Simulation summary

When Zn vacancy in Cd4ZnSe5 (space group R3m) is calculated with r2SCAN+rVV10 with HSE06 band edges, the ZPL position for electron capture by a center of charge -1 is 0.73 eV, the Franck-Condon shift d_FC for capture of an electron by a center of charge -1 is 0.44 eV, the mean phonon energy of the q → q − 1 electron-capture transition with q = -1 is 16 meV, the S (Huang–Rhys, lower bound) for e⁻ capture at q = -1 is 27.6 and the classical electron capture barrier ΔE_b (initial charge -1) is 0.05 eV. When substitutional fluorine on the tellurium site in AgMg₂GaTe₄ (space group No. 121) is calculated with r2SCAN+rVV10 with HSE06 band edges (remark: further charges may be stable), the ZPL energy for hole capture by the -1 charge state is 1.18 eV, the lattice relaxation energy for hole capture by the -1 charge state is 0.68 eV, the average phonon energy for hole capture in charge state -1 is 12 meV, the lower limit on the Huang–Rhys factor for hole capture by a center of charge -1 is 57.9, the classical hole capture barrier (q = -1) is 0.09 eV and the vertical emission energy for radiative hole capture by the -1 state is 0.50 eV. We ran r2SCAN with HSE06 band edges on a vacant oxygen site in Li₂Pt(IO₃)₆ (space group No. 143) (Wyckoff 3d, x = 0.22, y = 0.12, z = 0.22) (remark: further charges may be stable) and found that its ZPL position for electron capture by a center of charge +1 is 2.11 eV, its Franck-Condon shift d_FC for capture of an electron by a center of charge +1 is 0.70 eV, its mean phonon energy of the q → q − 1 electron-capture transition with q = +1 is 51 meV, its classical electron capture barrier ΔE_b (initial charge +1) is 0.72 eV, its peak emission energy E_em for electron capture at charge +1 (if radiative) is 1.42 eV and its emission bandwidth at room temperature for electron capture by a center of charge +1 is 0.51 eV. We ran r2SCAN+rVV10 with HSE06 band edges on interstitial hydrogen in S₂I₂O₁₁ (space group No. 14) (remark: further charges may be stable) and found that its ZPL energy for hole capture by the -1 charge state is 3.09 eV, its lattice relaxation energy for hole capture by the -1 charge state is 1.06 eV, its vertical emission energy for radiative hole capture by the -1 state is 2.03 eV and its FWHM at room temperature of the luminescence from hole capture by a centre of charge -1 is 0.64 eV. We ran r2SCAN with HSE06 band edges on Mg vacancy in Li2Mg2(SO4)3 (space group Pbcn) and found that its ZPL position for electron capture by a center of charge -1 is 4.59 eV, its Franck-Condon shift d_FC for capture of an electron by a center of charge -1 is 1.72 eV, its mean phonon energy of the q → q − 1 electron-capture transition with q = -1 is 98 meV, its S (Huang–Rhys, lower bound) for e⁻ capture at q = -1 is 17.5, its classical electron capture barrier ΔE_b (initial charge -1) is 1.21 eV and its peak emission energy E_em for electron capture at charge -1 (if radiative) is 2.88 eV. When substitutional nitrogen on the tellurium site in KNaTe (space group No. 62) is calculated with r2SCAN+rVV10 with HSE06 band edges, the ZPL energy for hole capture by the -1 charge state is 2.16 eV, the lattice relaxation energy for hole capture by the -1 charge state is 0.54 eV, the average phonon energy for hole capture in charge state -1 is 22 meV, the lower limit on the Huang–Rhys factor for hole capture by a center of charge -1 is 24.6, the classical hole capture barrier (q = -1) is 1.22 eV and the vertical emission energy for radiative hole capture by the -1 state is 1.62 eV. When substitutional nitrogen on the oxygen site in Sr₂GaTaO₆ (space group No. 87) (Wyckoff position 4e at (0, 0, 0.25)) is calculated with r2SCAN with HSE06 band edges (remark: further charges may be stable), the ZPL position for electron capture by a center of charge 0 is 3.86 eV, the Franck-Condon shift d_FC for capture of an electron by a center of charge 0 is 1.34 eV, the mean phonon energy of the q → q − 1 electron-capture transition with q = 0 is 53 meV, the S (Huang–Rhys, lower bound) for e⁻ capture at q = 0 is 25.1 and the peak emission energy E_em for electron capture at charge 0 (if radiative) is 2.52 eV. We ran r2SCAN+rVV10 with HSE06 band edges on substitutional chlorine on the selenium site in GaSe₂ (space group No. 1) (site 1a: 0.5 0.89 0.24) and found that its ZPL position for electron capture by a center of charge 0 is 1.03 eV and its classical electron capture barrier ΔE_b (initial charge 0) is 0.00 eV. We ran r2SCAN with HSE06 band edges on interstitial Cu in sulvanite-type Cu3TaS4 (space group P-43m) (remark: further charges may be stable) and found that its ZPL energy for hole capture by the 0 charge state is 2.13 eV, its lattice relaxation energy for hole capture by the 0 charge state is 0.08 eV, its vertical emission energy for radiative hole capture by the 0 state is 2.05 eV and its FWHM at room temperature of the luminescence from hole capture by a centre of charge 0 is 0.15 eV. We ran r2SCAN with HSE06 band edges on a vacant aluminum site in Ga₇AlO₁₂ (space group No. 2) and found that its ZPL position for electron capture by a center of charge -2 is 1.76 eV, its Franck-Condon shift d_FC for capture of an electron by a center of charge -2 is 1.07 eV, its mean phonon energy of the q → q − 1 electron-capture transition with q = -2 is 59 meV, its S (Huang–Rhys, lower bound) for e⁻ capture at q = -2 is 18.3, its classical electron capture barrier ΔE_b (initial charge -2) is 0.11 eV and its peak emission energy E_em for electron capture at charge -2 (if radiative) is 0.69 eV. When an arsenic interstitial in CaAl2Si2-type BaMg₂As₂ is calculated with r2SCAN+rVV10 with HSE06 band edges (remark: further charges may be stable), the ZPL energy for hole capture by the 0 charge state is 0.91 eV, the lattice relaxation energy for hole capture by the 0 charge state is 0.42 eV, the average phonon energy for hole capture in charge state 0 is 21 meV, the lower limit on the Huang–Rhys factor for hole capture by a center of charge 0 is 19.9, the classical hole capture barrier (q = 0) is 0.14 eV and the vertical emission energy for radiative hole capture by the 0 state is 0.49 eV. We ran r2SCAN with HSE06 band edges on substitutional nitrogen on the oxygen site in NaPrO₂ (space group No. 141) (remark: further charges may be stable) and found that its ZPL position for electron capture by a center of charge 0 is 2.50 eV, its Franck-Condon shift d_FC for capture of an electron by a center of charge 0 is 0.95 eV, its mean phonon energy of the q → q − 1 electron-capture transition with q = 0 is 46 meV, its S (Huang–Rhys, lower bound) for e⁻ capture at q = 0 is 20.7, its classical electron capture barrier ΔE_b (initial charge 0) is 0.64 eV and its peak emission energy E_em for electron capture at charge 0 (if radiative) is 1.55 eV.